Formula & Space group & Theory & Electronic dielectric constant & Lowest zone-centre optical mode frequency [cm⁻¹] & ω_max(Γ) with LO–TO splitting [cm⁻¹] \\
\hline
monoclinic TaCoO₄ & P2/c & r²SCAN & 7.25 & 109 & 822 \\